{"formula": "Cu3Sn", "sg": "P6_3/mmc", "xc": "r²SCAN", "unscreened free-carrier plasma energy ħω_p [eV]": 7.35, "lowest plasmon frequency [eV]": 14.66, "Q_LSP (−ε′/ε″) at 633 nm": 0.09, "fraction of incident sunlight absorbed by an opaque specimen [%]": 30, "light transmittance τv of a 10 nm layer [%]": 19, "width of the hyperbolic frequency range [eV]": 0.00}
{"formula": "Ru2AgZn9", "sg": "P4/mmm", "xc": "r²SCAN", "unscreened free-carrier plasma energy ħω_p [eV]": 4.24, "lowest principal unscreened plasma frequency [eV]": 3.38, "lowest plasmon frequency [eV]": 14.43, "Q_LSP (−ε′/ε″) at 633 nm": 0.24, "fraction of incident sunlight absorbed by an opaque specimen [%]": 40, "light transmittance τv of a 10 nm layer [%]": 23}
{"formula": "Cu3Zn7", "sg": "C2/m", "xc": "r²SCAN", "unscreened free-carrier plasma energy ħω_p [eV]": 9.24, "lowest principal unscreened plasma frequency [eV]": 9.04, "lowest plasmon frequency [eV]": 12.43, "Q_LSP (−ε′/ε″) at 633 nm": 0.85, "fraction of incident sunlight absorbed by an opaque specimen [%]": 21, "light transmittance τv of a 10 nm layer [%]": 18}
{"formula": "Hf4FeCo3", "sg": "I4/mmm", "xc": "r²SCAN", "unscreened free-carrier plasma energy ħω_p [eV]": 4.24, "lowest principal unscreened plasma frequency [eV]": 4.14, "lowest plasmon frequency [eV]": 18.37, "fraction of incident sunlight absorbed by an opaque specimen [%]": 50, "light transmittance τv of a 10 nm layer [%]": 25, "width of the hyperbolic frequency range [eV]": 0.00}